DFT results

MgYSn2 (P4/mmm); HSE06 hybrid DFT; unit-cell volume: 98.24 Å³; number of atoms in the cell: 4
GeSiCSn (P3m1); MACE-MPA-0 (machine-learned potential); unit-cell volume: 146.5 Å³; number of atoms in the cell: 8; volume per atom: 18.31 Å³
orthorhombic GeS (Pnma); r2SCAN+rVV10; unit-cell volume: 168.6 Å³; number of formula units Z: 4
W₂Co (I4/mcm); EAM (force field); unit-cell volume (12 atoms): 173.7 Å³
HfRuFeAl (F-43m); HSE06 hybrid DFT; unit-cell volume: 236.9 Å³; number of formula units Z: 4; volume per atom: 14.81 Å³
Sc4CS3 (Cmmm); HISS; unit-cell volume: 261.0 Å³; number of formula units Z: 2; volume per atom: 16.32 Å³
Ag₂PbAsI (P3m1); DFT-LDA; unit-cell volume (Z = 1): 128.4 Å³; volume per atom: 25.68 Å³
Ga₂PCl (Pmn2₁); rev-vdW-DF2; unit-cell volume (8 atoms): 182.7 Å³